Compound; Space group; System; measured; Theory; Remark; Result
Ba2Mg2As2O; I4/mmm; -; -; DFT-LDA; -; hole mass (harmonic mean over directions) 0.452 m_e
BaAu4; I4/mmm; -; -; r2SCAN meta-GGA; -; "plasma frequency 3.98 eV; rms Fermi velocity 9.25 ×10⁵ m/s; resistivity times mean free path 29.3 ×10⁻¹⁶ Ω m²; lowest plasma frequency 2.44 eV; highest plasma frequency 4.56 eV; resistivity times mean free path along best axis 22.4 ×10⁻¹⁶ Ω m²"
Sc6Ga2CO; Fm-3m; -; -; r2SCAN meta-GGA; -; "states at the Fermi level per eV per atom of its element (Sc 3d) 0.70; states at the Fermi level per eV per atom of its element (Ga 4s) 0.001; states at the Fermi level per eV per atom of its element (Ga 4p) 0.008; states at the Fermi level per eV per atom of its element (C 2p) 0.026; states at the Fermi level per eV per atom of its element (O 2p) 0.021"
In4Cl3F; Pmn21; -; -; r2SCAN+rVV10; -; "energy above hull 46 meV/atom; cohesive energy 3.11 eV/atom; density 4.56 g/cm³"
Gd3Ni7B2; P63/mmc; -; saturation moment per atom 1.74 μB (4.2 K, at 7 T); r2SCAN meta-GGA; the magnetic order is undecided; "largest atomic moment 7.12 μB; magnetisation 0.53 T; size of the spin polarisation at Fermi level 9 %; lead of parallel spins over the best other order -4 meV per magnetic atom"
Ba2MgAg3Al4; P-4m2; -; -; r2SCAN meta-GGA; -; "nearest neighbours (Ag–Al) 2.70 Å; nearest neighbours (Mg–Al) 2.80 Å; nearest neighbours (Ba–Al) 3.54 Å"
HfZr5In3; P63/mcm; -; -; r2SCAN meta-GGA; -; "elastic constant (C11) 180 GPa; elastic constant (C12) 97.7 GPa; elastic constant (C13) 47.1 GPa; elastic constant (C33) 210 GPa; elastic constant (C44) 49.9 GPa"
HfO2; C2/m; -; -; r2SCAN meta-GGA; -; "electrons per atom (filled shells, Hf 5d) 1.7; band centre from the valence band top (filled shells, Hf 5d) -2.96 eV; electrons per atom (filled shells, O 2p) 4.9; band centre from the valence band top (filled shells, O 2p) -1.99 eV"
MgZnHgO3; P2/m; uniaxially strained by -1% along [001]; -; r2SCAN meta-GGA; without LO-TO splitting; highest zone-center phonon frequency 690 cm-1
Co4MnSe8; F-43m; temp. 600 K; -; r2SCAN meta-GGA; -; "cubic forces at classical thermal displacements percent of harmonic 26; four phonon percent of heat carrying phonons scattering 9; tunnelling percent of conductivity 4"
Mg2SnBi; P4/mmm; -; -; r2SCAN+rVV10; -; "colour CIELAB (L*) 83; colour CIELAB (a*) 14; colour CIELAB (b*) -4; colour CIELAB (C*) 15"
LaNi2Cu; R3m; -; -; r2SCAN meta-GGA; -; "reflectance (450 nm) 56 %; reflectance (550 nm) 56 %; reflectance (633 nm) 53 %; reflectance (650 nm) 53 %"
CaMg8Ga4; I4/mmm; -; -; r2SCAN meta-GGA; -; "colour CIELAB (L*) 89; colour CIELAB (a*) 1; colour CIELAB (b*) -1; colour CIELAB (C*) 1"
CaS2; I4/mcm; -; -; AK13; -; hole mass (harmonic mean over directions) 0.571 m_e
L12 Ni3Ge; -; -; -; HSE06 hybrid DFT; -; volume 11.0 Å³/atom
ordered Mg0.5Zn0.5Te0.5Se0.5; R3m; Se vacancy defect; -; HSE06 hybrid DFT; -; "transition level above valence band (+2/0) 0.86 eV; transition level below conduction band (+2/0) 1.68 eV; transition level above valence band (0/-1) 2.31 eV; transition level below conduction band (0/-1) 0.22 eV"
NaCa2RhO4; Cmmm; -; -; r2SCAN meta-GGA; -; volume 12.2 Å³/atom
Na3Fe2(PO4)3; C2/c; -; -; r2SCAN+U; -; "gap slope with pressure 34.9 meV/GPa; computed gap slope with log volume -3.64 eV; computed least direct gap slope with log volume -3.63 eV; log moment slope with log volume 0.01; hydrostatic bulk modulus 104 GPa"
gamma-GeTe; Pnma; under biaxial strain of +1% in the (001) plane; -; rVV10; -; lowest optical phonon at the zone centre (negative if imaginary) 23.54 cm⁻¹
a-Ta0.2857O0.7143; -; B interstitial defect; -; HSE06 hybrid DFT; "this method failed its lab check; a learned potential made the glass"; "standard deviation over sites of the transition level above valence band (+3/+2) 0.25 eV; standard deviation over sites of the transition level above valence band (+2/+1) 0.38 eV; standard deviation over sites of the transition level above valence band (+3/+1) 0.21 eV"
KSrPO4; Pnma; -; -; r2SCAN meta-GGA; -; "mean Bader basin volume (K) 17.2 Å³; mean Bader basin volume (Sr) 16.5 Å³; mean Bader basin volume (P) 2.8 Å³; mean Bader basin volume (O) 15.4 Å³"
Sr8Ag2Zn; C2/m; -; -; r2SCAN meta-GGA; -; density 3.67 g/cm³
Ba3Pd6Sb2As; P-3m1; -; -; r2SCAN+rVV10; -; resistivity times mean free path along worst axis 49.9 ×10⁻¹⁶ Ω m²
Co2F7; C2/c; -; -; r2SCAN+U; -; "shear modulus 21 GPa; Young's modulus 48 GPa"
Fr2PCl7; Fm-3m; -; -; r2SCAN+rVV10; -; "electron density of states mass 0.45 m_e; effective density of conduction states at 300 K 7.5e+18 per cm³; distance to the next conduction band 3.74 eV; hole mass 1.3 m_e; hole density of states mass 10 m_e; effective density of valence states at 300 K 8e+20 per cm³"
Na3As; P63/mmc; As-site N; -; r2SCAN with HSE06 band edges; further charges may be stable; "zero phonon line (electron capture at charge +1) 0.47 eV; relaxation energy (electron capture at charge +1) 0.28 eV; mean phonon energy (electron capture at charge +1) 22 meV; lower bound on the Huang Rhys factor (electron capture at charge +1) 12.4; classical barrier to nonradiative capture (electron capture at charge +1) 0.03 eV"
C25H28O4; P1; -; -; r2SCAN+rVV10 shifted to the HSE06 gap; -; "refractive index at 589 nm (at 19° from b) 1.62; refractive index at 589 nm (at 46° from a) 1.70; refractive index at 589 nm (at 51° from a) 1.92"
ZrBi2H; R3m; -; -; optB86b-vdW; -; net magnetic moment 0.00 μB/atom
Ru3ZnAl4; P4/mmm; -; -; r2SCAN meta-GGA; -; "interband ε2 (0.5 eV) 59; interband ε2 (0.75 eV) 44; interband ε2 (1 eV) 33; interband ε2 (1.25 eV) 21; interband ε2 (1.5 eV) 15; interband ε2 (2 eV) 17"
Pb5HfO8; P2/m; light: 450, lifetime: 1, gap: HSE06, bands: semilocal; -; HSE06, with r2SCAN's spin-orbit correction; -; computed band gap in the cell 2.52 eV
SrNbO3 (010) [Pnma] deposited on Sr2Nb5O9 (001) [P4/mmm]; -; -; -; r2SCAN+rVV10; -; "work of separation 2.81 J/m²; shortest distance across 1.99 Å; contact potential 1.17 eV"
ordered HgBe2S1.5Se1.5; P3m1; -; -; r2SCAN+rVV10; doubtful: it includes the strain energy of another functional's geometry; formation energy -0.71 eV/atom